Simulation summary

formula & space group & theory & cell efficiency under the laser at 450 nm [%] & fill factor under the laser at 450 nm [%] & short-circuit current per watt under the laser at 450 nm [mA/W] & open-circuit voltage under the laser at 450 nm [V] \\
\hline
ordered CdTe$_{0.8}$S$_{0.2}$ & R3m, #160 & a photovoltaic cell's simulation (drift-diffusion, with HSE06's gap and AMSET on r2SCAN's bands) & 15.6 & 76 & 350 & 0.59 \\